Within r2SCAN, melt-quenched amorphous SiCN:H (33 at.% Si, 8 at.% C, 29 at.% N and 30 at.% H, 2.342 g/cc) (remark: a learned potential made the glass) is found to have a dielectric constant κ (static) of 6.52. melt-quenched amorphous Si–Sr–O (25.7 at.% Si, 11.5 at.% Sr and 62.8 at.% O) was studied in r2SCAN (remark: a learned potential made the glass), where its dielectric constant κ (static) equals 6.853. melt-quenched amorphous Zn–Ga–O (26.2 at.% Zn, 19 at.% Ga and 54.8 at.% O) was studied in r2SCAN (remark: a learned potential made the glass), where its dielectric constant κ (static) equals 12.5. Within r2SCAN, amorphous Si51N31C9H9 at 2.381 g/cm³ (remark: a learned potential made the glass) is found to have a dielectric constant κ (static) of 10.123.